Calculated properties

Formula, Space group, Method, Result
VC2O6, P2_1/c, r2SCAN+U, phonon cutoff frequency 1633 cm-1; highest zone-center longitudinal optical phonon frequency 1628 cm-1; average phonon frequency ⟨ω⟩ 607 cm-1; T_D derived from the average phonon frequency 1164 K; max. phononic bandgap width 278 cm-1; E_ZPE 112.8 meV atom⁻¹
Ca3TeSe2, P-3m1, r2SCAN+rVV10, phonon cutoff frequency 254 cm-1; highest zone-center longitudinal optical phonon frequency 254 cm-1; average phonon frequency ⟨ω⟩ 145 cm-1; T_D derived from the average phonon frequency 277 K; max. phononic bandgap width 0 cm-1; E_ZPE 26.9 meV atom⁻¹
K3Ni2F7, I4/mmm, r2SCAN+U, phonon cutoff frequency 532 cm-1; highest zone-center longitudinal optical phonon frequency 513 cm-1; average phonon frequency ⟨ω⟩ 226 cm-1; T_D derived from the average phonon frequency 434 K; max. phononic bandgap width 10 cm-1; E_ZPE 42.0 meV atom⁻¹
InCoSr2O5, Cmc2_1, r2SCAN+U, phonon cutoff frequency 707 cm-1; highest zone-center longitudinal optical phonon frequency 707 cm-1; average phonon frequency ⟨ω⟩ 286 cm-1; T_D derived from the average phonon frequency 548 K; max. phononic bandgap width 61 cm-1; E_ZPE 53.1 meV atom⁻¹
Rb2LiFeF6, Fm-3m, r2SCAN+U, phonon cutoff frequency 514 cm-1; highest zone-center longitudinal optical phonon frequency 506 cm-1; average phonon frequency ⟨ω⟩ 229 cm-1; T_D derived from the average phonon frequency 440 K; max. phononic bandgap width 7 cm-1; E_ZPE 42.7 meV atom⁻¹
SnGeS2, Pmc21, r2SCAN+rVV10, phonon cutoff frequency 323 cm-1; highest zone-center longitudinal optical phonon frequency 323 cm-1; average phonon frequency ⟨ω⟩ 163 cm-1; T_D derived from the average phonon frequency 314 K; max. phononic bandgap width 38 cm-1; E_ZPE 30.4 meV atom⁻¹
Mg4Ir7As6, Im-3m, r²SCAN, phonon cutoff frequency 297 cm-1; average phonon frequency ⟨ω⟩ 167 cm-1; T_D derived from the average phonon frequency 320 K; max. phononic bandgap width 0 cm-1; E_ZPE 31.0 meV atom⁻¹; c_v at 298 K 0.211 kJ/(kg K)
Ca3SeO10Te2, P2_1, r²SCAN, phonon cutoff frequency 903 cm-1; highest zone-center longitudinal optical phonon frequency 903 cm-1; average phonon frequency ⟨ω⟩ 345 cm-1; T_D derived from the average phonon frequency 662 K; max. phononic bandgap width 200 cm-1; E_ZPE 64.1 meV atom⁻¹